Calculated properties

InGaCdO₄ (R3m)
functional: DFT-PBEsol
volume of the unit cell (hexagonal axes, Z = 3): 268.7 Å³
volume per atom: 12.79 Å³

SnGe₈C₃ (Pmm2)
functional: PET-MAD-S 1.6 (machine-learned potential)
volume of the unit cell (Z = 1): 217.3 Å³
volume per atom: 18.11 Å³

Pd₂AsTe (P6̄m2)
functional: DFT (r2SCAN)
volume of the unit cell: 78.64 Å³
number of atoms in the cell: 4

Co₂GeS₄ (I4̄2m)
functional: hybrid DFT (HSE06)
remark: doubtful: it relaxed to a cell whose proportions differ from the given one's by over 8%
volume of the unit cell (Z = 2): 297.6 Å³

gallium sesquisulfide (R3̄)
functional: MS-B86bl
volume of the unit cell (hexagonal axes, 30 atoms): 574.9 Å³

CdPbSTe (P3m1)
functional: DFT-PBEsol
volume of the unit cell (Z = 1): 130.9 Å³

Sn₃GeSe₄ (Pm)
functional: r2SCAN+rVV10
volume of the unit cell: 210.6 Å³
number of formula units Z: 1

ordered In₀.₇₅Al₀.₂₅As (R3m)
functional: PET-OMat-S (machine-learned potential)
volume of the unit cell (hexagonal axes, 24 atoms): 672.7 Å³

Nd2Ge2O7 (Fd-3m)
functional: DFT (r2SCAN)
volume of the unit cell: 1050 Å³
number of formula units Z: 8
volume per atom: 11.93 Å³

SrScTe₃ (C2/m)
functional: DFT-PBEsol
volume of the unit cell (20 atoms): 702.6 Å³

CrCo₂Al (I4/mmm)
functional: r2SCAN+rVV10
volume of the unit cell: 90.26 Å³
number of atoms in the cell: 8

Sc₄TiN₅ (I4/mmm)
functional: DFT (r2SCAN)
volume of the unit cell: 218.6 Å³
number of atoms in the cell: 20

BeZn₃Se₄ (P4̄3m)
functional: DFT (r2SCAN)
volume of the unit cell (8 atoms): 170.0 Å³

La₃NI₃ (I4₁32)
functional: r2SCAN+rVV10
volume of the unit cell: 1690 Å³
number of formula units Z: 8

VNbCP (P6̄m2)
functional: DFT-PBE
volume of the unit cell: 99.28 Å³
number of formula units Z: 2

In₂SnN (P6₃/mmc)
functional: DFT-PBEsol
volume of the unit cell (8 atoms): 157.7 Å³

CsSnTeS₂ (P1)
functional: DFT-PBEsol
volume of the unit cell (Z = 2): 353.9 Å³

β1-NiZn
functional: PET-OMat-S (machine-learned potential)
volume of the unit cell (2 atoms): 24.03 Å³

B2 ScRh
functional: DFT (r2SCAN)
volume of the unit cell: 33.10 Å³
number of formula units Z: 1
volume per atom: 16.55 Å³

Y5Re2O12 (C2/m)
functional: DFT-PBE
volume of the unit cell: 505.8 Å³
number of atoms in the cell: 38

RbNi₂P₂ (Cmcm)
functional: r2SCAN+rVV10
volume of the unit cell: 390.8 Å³
number of atoms in the cell: 20

MgScCu₂Ag₂ (Imm2)
functional: hybrid DFT (HSE06)
volume of the unit cell: 206.1 Å³
number of atoms in the cell: 12

MoNi6Pt (Fmmm)
functional: DFT (r2SCAN)
volume of the unit cell (32 atoms): 373.4 Å³

Nb₅CuAl₄ (P4/mmm)
functional: PET-OMat-S (machine-learned potential)
volume of the unit cell: 165.9 Å³
number of formula units Z: 1
volume per atom: 16.59 Å³